DFT results

SbTeSe (space group #12) by HSE06 + SOC -> electron effective mass along the lightest direction 0.082 m_e, electron effective mass along the heaviest direction 0.96 m_e, electron effective mass for density of states calculations 0.35 m_e, effective density of states at the conduction band edge at 300 K 5.3e+18 per cm³, effective hole mass 0.28 m_e, hole effective mass along the lightest direction 0.17 m_e